Calculated properties

At the DFT-PBEsol level, orthorhombic Ba3Ti2NbO9 (Cmmm, No. 65) shows a unit-cell volume (Z = 2) of 388.6 Å³ and a volume per atom of 12.95 Å³.